Simulation summary

At the MACE-MPA-0 (machine-learned potential) level, chalcopyrite ZnSnAs2 shows a unit-cell volume of 419.4 Å³ and a number of atoms in the cell of 16.
At the r2SCAN+rVV10 level, monoclinic ZnGa2HfS6 [C2/m, no. 12] shows a unit-cell volume (Z = 4) of 863.2 Å³.
According to MS-B86bl, orthorhombic Y2NiZn [Amm2, no. 38] has a unit-cell volume of 175.9 Å³ and a number of formula units Z of 2.
According to PET-OMat-S (machine-learned potential), tetragonal Mn2CoPt [P4/mmm, no. 123] has a unit-cell volume (4 atoms) of 54.08 Å³.
At the DFT (PBEsol) level, rhombohedral Zn2InGa3O8 [R-3m, no. 166] shows a unit-cell volume (hexagonal axes) of 459.2 Å³, a number of formula units Z of 3 and a volume per atom of 10.93 Å³.
According to DFT (PBEsol), tetragonal Zr2GaBiTe2 [P-4m2, no. 115] has a unit-cell volume (Z = 1) of 138.5 Å³.
At the PBE0 level, monoclinic SnNb2O6 [C2/c, no. 15] shows a unit-cell volume of 466.9 Å³ and a number of formula units Z of 4.
At the HSE06 hybrid DFT level, cubic BaF2 [Fm-3m, no. 225] shows a unit-cell volume of 239.2 Å³ and a number of formula units Z of 4.
According to EAM (force field), Nb [Im-3m] has a unit-cell volume of 36.20 Å³ and a number of atoms in the cell of 2.
At the EAM (force field) level, trigonal TaMoFe4 [P-3m1, no. 164] shows a unit-cell volume (Z = 2) of 157.1 Å³ and a volume per atom of 13.09 Å³.
According to HSE06 hybrid DFT, tetragonal GeS2 [P41212, no. 92] has a unit-cell volume (Z = 4) of 293.0 Å³.
At the r2SCAN+rVV10 level, orthorhombic LiAuSe [Cmcm, no. 63] shows a unit-cell volume of 260.8 Å³ and a number of atoms in the cell of 12.
According to r2SCAN meta-GGA, monoclinic CoRuRh2Ir4 [P2/m, no. 10] has a unit-cell volume of 109.2 Å³ and a number of formula units Z of 1.
At the r2SCAN meta-GGA level, cubic MnSc2S4 [Fd-3m, no. 227] shows a unit-cell volume (Z = 8) of 1193 Å³.
At the DFT (PBE) level, Na3PO4 [Pmn21] shows a unit-cell volume of 226.2 Å³ and a number of formula units Z of 2.
According to r2SCAN+SOC, orthorhombic Lu3CAs [Cmcm, no. 63] has a unit-cell volume of 393.7 Å³ and a number of atoms in the cell of 20.
At the r2SCAN meta-GGA level, cubic Sc3Au3Sb4 [I-43d, no. 220] shows a unit-cell volume (40 atoms) of 894.0 Å³ and a volume per atom of 22.35 Å³.
According to DFT (PBEsol), tetragonal Li2Be2PAs [P4mm, no. 99] has a unit-cell volume (6 atoms) of 80.55 Å³.
According to DFT (PBEsol), orthorhombic Gd2MnCo2 [Immm, no. 71] has a unit-cell volume of 172.1 Å³, a number of formula units Z of 2 and a volume per atom of 17.21 Å³.
According to r2SCAN meta-GGA, rhombohedral ordered Al0.5Ga1.5O3 [R-3, no. 148] has a unit-cell volume (hexagonal axes) of 564.4 Å³ and a number of atoms in the cell of 60.
According to r2SCAN+rVV10, monoclinic UReO6 [P21/c, no. 14] has a unit-cell volume (Z = 4) of 502.4 Å³ and a volume per atom of 15.70 Å³.
According to DFT (PBE), LaMgPd2 [Fm-3m] has a unit-cell volume (16 atoms) of 344.5 Å³ and a volume per atom of 21.53 Å³.
According to DFT (PBEsol), Ca [Im-3m] has a unit-cell volume of 80.70 Å³ and a number of atoms in the cell of 2.
According to GFN1-xTB (tight binding), tetragonal Ag5FBr4 [I4/mmm, no. 139] has a unit-cell volume of 491.7 Å³, a number of formula units Z of 2 and a volume per atom of 24.58 Å³.
According to r2SCAN+SOC, tetragonal CaAuAl [P4/nmm, no. 129] has a unit-cell volume (6 atoms) of 131.7 Å³ and a volume per atom of 21.96 Å³.
According to SevenNet-0 (machine-learned potential), β′-CuZn has a unit-cell volume (2 atoms) of 25.96 Å³ and a volume per atom of 12.98 Å³.
At the r2SCAN meta-GGA level, tetragonal Cs2Ca2AsBi [P4mm, no. 99] shows a unit-cell volume of 248.4 Å³ and a number of atoms in the cell of 6.
At the r2SCAN meta-GGA level, Na2MoO3(TeO3) [R3] shows a unit-cell volume (hexagonal axes, Z = 3) of 412.8 Å³.
According to r2SCAN meta-GGA, MAX-phase Zr2InN has a unit-cell volume of 139.8 Å³ and a number of atoms in the cell of 8.
According to r2SCAN meta-GGA, monoclinic Ta2Mo3 [C2/m, no. 12] has a unit-cell volume of 165.3 Å³ and a number of atoms in the cell of 10.
According to r2SCAN meta-GGA, monoclinic Pr3SmPd2Sn2O14 [C2/m, no. 12] has a unit-cell volume of 582.6 Å³ and a number of atoms in the cell of 44.
According to r2SCAN meta-GGA, LiTiO(PO4) [Pnma] has a unit-cell volume (Z = 4) of 341.1 Å³.